Y7GdO12 [I212121] by r2SCAN meta-GGA => electric field gradient (EFG) V_zz at gadolinium nuclei -14.8 ×10²¹ V/m², Gd quadrupolar asymmetry parameter η_Q 0.53, Gd NQCC (absolute value) 453 MHz, maximum gadolinium nuclear quadrupole resonance (NQR) frequency 237 MHz